At the DFT-PBEsol level, YHfP2 [C2/m] shows a N(E) within ~0.4 eV of EF of 0.339 states/eV per atom.
At the DFT-r2SCAN level, Pd6ZnIn [P4/mmm] shows an average volume per atom of 15.3 Å3/atom.